DFT results

Calculations on In<sub>2</sub>Te<sub>2</sub>Se (space group Cc) (at 300 K) with r²SCAN+rVV10 yield a cutoff frequency for 50% of the phonon heat transport of 24 cm^-1 and a cutoff frequency for 90% of the phonon heat transport of 44 cm^-1.
Calculations on Nb<sub>21</sub>S<sub>8</sub> (space group I4/m) (at 600 K) with r²SCAN yield a cutoff frequency for 50% of the phonon heat transport of 78 cm^-1 and a cutoff frequency for 90% of the phonon heat transport of 142 cm^-1.
With r²SCAN, we obtain for YCrOTe<sub>2</sub> (space group C2/m) (at 600 K) a cutoff frequency for 50% of the phonon heat transport of 55 cm^-1 and a cutoff frequency for 90% of the phonon heat transport of 105 cm^-1.
With r²SCAN, we obtain for Sc3AlO6 (space group Cmc21) (at 600 K) a cutoff frequency for 50% of the phonon heat transport of 93 cm^-1 and a cutoff frequency for 90% of the phonon heat transport of 352 cm^-1.
Calculations on Nd<sub>4</sub>N<sub>2</sub>Te<sub>3</sub> (space group Pnma) (at 300 K) with r²SCAN+rVV10 yield a cutoff frequency for 50% of the phonon heat transport of 35 cm^-1 and a cutoff frequency for 90% of the phonon heat transport of 382 cm^-1.
With r²SCAN, we obtain for RbNd<sub>2</sub>CuS<sub>4</sub> (space group Cmcm) (at 600 K) a cutoff frequency for 50% of the phonon heat transport of 39 cm^-1 and a cutoff frequency for 90% of the phonon heat transport of 94 cm^-1.
Calculations on Ca4GeP4 (space group P42/nmc) (at 300 K) with r²SCAN yield a cutoff frequency for 50% of the phonon heat transport of 49 cm^-1 and a cutoff frequency for 90% of the phonon heat transport of 146 cm^-1.
With r²SCAN+U, we obtain for InMoO<sub>4</sub> (space group Cmmm) (at 600 K) a cutoff frequency for 50% of the phonon heat transport of 110 cm^-1 and a cutoff frequency for 90% of the phonon heat transport of 278 cm^-1.
With r²SCAN, we obtain for RuAsP (space group P2/m) (at 600 K) a cutoff frequency for 50% of the phonon heat transport of 106 cm^-1 and a cutoff frequency for 90% of the phonon heat transport of 234 cm^-1.
With r²SCAN+rVV10, we obtain for Bi<sub>3</sub>InS<sub>6</sub> (space group R3m) (at 300 K) a cutoff frequency for 50% of the phonon heat transport of 33 cm^-1 and a cutoff frequency for 90% of the phonon heat transport of 144 cm^-1.
With r²SCAN, we obtain for Ag<sub>2</sub>InGaO<sub>4</sub> (space group P-3m1) (at 600 K) a cutoff frequency for 50% of the phonon heat transport of 77 cm^-1 and a cutoff frequency for 90% of the phonon heat transport of 207 cm^-1.
With r²SCAN, we obtain for Y6PtO12 (space group R-3) (at 600 K) a cutoff frequency for 50% of the phonon heat transport of 64 cm^-1 and a cutoff frequency for 90% of the phonon heat transport of 208 cm^-1.